Computed values

## cubic Ag₄MoTeO₈ in F4̄3m, No. 216
r2SCAN results
cell volume (56 atoms): 814.2 Å³
volume per atom: 14.54 Å³

## orthorhombic RbAg₃Cl₆ in Cmmm, No. 65
r2SCAN results
conventional cell volume: 526.3 Å³
number of formula units Z: 2